Computed values

BaO4Tb2 in Pnma was studied in G0W0 from r²SCAN (remark: 4f levels left out), where its calculated lowest direct QP bandgap (G0W0, before subtracting the exciton binding energy) equals 5.36 eV.